Task: estimate the HSE03 result for antiperovskite Mn4N [Pm-3m].
Answer: lowest optical phonon frequency at Γ (imaginary shown as negative) 197.9 cm-1

Task: estimate the PBEsol result for V3Cu2 [I4/mmm] (at 4 GPa).
Answer: lowest optical phonon frequency at Γ (imaginary shown as negative) 155.9 cm-1

Task: estimate the SevenNet-0 (machine-learned potential) result for CaGeIn₄Se₈ [R3m].
Answer: lowest optical phonon frequency at Γ (imaginary shown as negative) 32.78 cm-1

Task: estimate the r2SCAN result for Cd₂Zn₂SeS₃ [C2].
Answer: lowest optical phonon frequency at Γ (imaginary shown as negative) 60.91 cm-1

Q: What does PBEsol give for rock-salt ZrN [Fm-3m] (-0.8% biaxial strain in the (111) plane)?
A: The lowest optical phonon frequency at Γ (imaginary shown as negative) is 506.2 cm-1.

Task: estimate the PET-OMAD-S (machine-learned potential) result for InGa₂SbAs₂ [Imm2].
Answer: lowest optical phonon frequency at Γ (imaginary shown as negative) 45.64 cm-1, κ_l,avg (300 K) 10.33 W/m-K and isotropic average of the lattice thermal conductivity tensor at room temperature in the absence of isotopic disorder 10.41 W/m-K

Q: What does PBEsol give for ScNbO4 [Pnc2]?
A: The lowest optical phonon frequency at Γ (imaginary shown as negative) is 148.0 cm-1, the average ε_∞ is 5.518, the κ_l,avg (300 K) is 6.903 W/m-K, the isotropic average of the lattice thermal conductivity tensor at room temperature in the absence of isotopic disorder is 6.905 W/m-K and the isotropically averaged refractive index n(λ → ∞) is 2.349.

Q: What does LDA give for TiTe₂ [P6₃mc]?
A: The lowest optical phonon frequency at Γ (imaginary shown as negative) is 25.37 cm-1.